Calculated properties

Calculations on Bi4O7 in P-1 with r2SCAN yield a unit cell volume (Z = 2) of 343.9 Å³. Calculations on Sn5C3 in P-43m with PET-OMat-S (machine-learned potential) yield a conventional cell volume of 167.7 Å³ and a number of atoms in the cell of 8. Calculations on CsKAuF6 in Cm with r2SCAN yield a unit cell volume (Z = 2) of 316.1 Å³ and a volume per atom of 17.56 Å³. Calculations on GaAl2As3 in P3m1 with GFN1-xTB (tight binding) yield a unit cell volume (6 atoms) of 134.6 Å³. With r2SCAN, we obtain for Cu4Zn3 in C2/m a unit cell volume (Z = 2) of 172.2 Å³ and a volume per atom of 12.30 Å³. Calculations on Sr2ZrPbO6 in Fm-3m with MACE-MPA-0 (machine-learned potential) yield a unit-cell volume of 607.9 Å³ and a number of atoms in the cell of 40. Calculations on Ca2Pd3In in R-3m with MS-B86bl yield a unit-cell volume (hexagonal axes) of 369.2 Å³, a number of formula units Z of 3 and a volume per atom of 20.51 Å³. With PET-MAD-S 1.6 (machine-learned potential), we obtain for Ti2BiSbAs2 in Cm a conventional cell volume of 243.2 Å³ and a number of atoms in the cell of 12. Calculations on LiAgF2 in Pmn2_1 with PBE yield a unit cell volume of 108.3 Å³ and a number of formula units Z of 2. Calculations on LiMg2InSe4 in Pmn21 with r2SCAN+rVV10 yield a unit cell volume of 416.3 Å³ and a number of atoms in the cell of 16. With PBEsol, we obtain for Ti2Ni in Cmcm a unit cell volume of 344.9 Å³ and a number of formula units Z of 8. With AM05, we obtain for Zr3HfN4 in Pmm2 a volume of the unit cell (8 atoms) of 93.15 Å³. Calculations on SrCd3O4 in Pm-3m with PBEsol yield a unit cell volume (Z = 1) of 111.7 Å³. Calculations on BaSr2MgSi2O8 in P-3m1 with r2SCAN yield a unit-cell volume of 183.5 Å³ and a number of atoms in the cell of 14. With PBE, we obtain for rubidium-intercalated graphite (RbC8) a unit-cell volume (Z = 8) of 988.0 Å³. Calculations on Se in R-3 with r2SCAN+D3(BJ) yield a cell volume (hexagonal axes, 18 atoms) of 491.1 Å³. Calculations on Hf3InH in Pm-3m with PBE yield a unit-cell volume of 88.05 Å³ and a number of atoms in the cell of 5. With PBE0, we obtain for Mg15ZrSi16O48 in Cmm2 a conventional cell volume of 1315 Å³ and a number of atoms in the cell of 160. Calculations on SbAs in P6_3mc with r2SCAN yield a unit cell volume (4 atoms) of 119.8 Å³. Calculations on CaAuB in P-6m2 with N12 yield a unit cell volume (Z = 1) of 52.94 Å³ and a volume per atom of 17.65 Å³. With r2SCAN, we obtain for K2Mo9S11 in R-3c a unit cell volume (hexagonal axes) of 2721 Å³, a number of atoms in the cell of 132 and a volume per atom of 20.61 Å³. Calculations on La4CS2 in Cmmm with HSE06 yield a unit cell volume (14 atoms) of 387.7 Å³ and a volume per atom of 27.69 Å³. With r2SCAN, we obtain for MgSi4N6 in P2_1/m a volume of the unit cell (22 atoms) of 307.1 Å³. With Stillinger-Weber (force field), we obtain for HgZnSeTe in R3m a cell volume (hexagonal axes) of 332.3 Å³ and a number of formula units Z of 3.